Calculated properties

inverse trirutile Mn₂O₆Te (P4₂/mnm, #136) | DFT (r2SCAN) | unit cell volume 194.8 Å³ | number of atoms in the cell 18 | volume per atom 10.82 Å³
triclinic AlIn₃S₂Se₄ (P1, #1) | DFT-LDA | volume of the conventional unit cell (10 atoms) 259.5 Å³ | volume per atom 25.95 Å³
monoclinic MoNa₂O₃ (C2/m, #12) | PET-OMat-S (machine-learned potential) (remark: doubtful: it relaxed to a cell whose proportions differ from the given one's by over 8%) | unit cell volume 293.9 Å³ | number of atoms in the cell 24
orthorhombic As₂Ba₂Zn (Ibam, #72) | MS1 | unit cell volume (Z = 4) 619.4 Å³ | volume per atom 30.97 Å³
cubic GeSiW₆ (Pm-3, #200) | DFT (PBEsol) | unit cell volume 119.3 Å³ | number of atoms in the cell 8 | volume per atom 14.91 Å³
CeEuCo2Ge2C (Cm) | DFT (r2SCAN) | cell volume V (Z = 2) 243.6 Å³
tetragonal BaLa₂S₄ (I-42d, #122) | DFT (r2SCAN) | volume of the conventional unit cell (28 atoms) 721.0 Å³
orthorhombic Au₇Pd₇Tb₂ (P222, #16) | DFT (r2SCAN) | unit cell volume (Z = 1) 274.7 Å³
cubic Ag₃FO₄S (P-43m, #215) | DFT (r2SCAN) | unit-cell volume (9 atoms) 124.2 Å³
rhombohedral Cl₆In₃Y (R3, #146) | DFT (PBE) | unit cell volume (hexagonal axes, Z = 3) 1057 Å³ | volume per atom 35.22 Å³
monoclinic AlAs₃Ga₂In₃P₃ (Cm, #8) | DFT (PBEsol) | volume of the unit cell (24 atoms) 576.5 Å³
orthorhombic Mo₃W₂ (Fmmm, #69) | EAM (force field) | unit-cell volume 315.0 Å³ | number of formula units Z 4 | volume per atom 15.75 Å³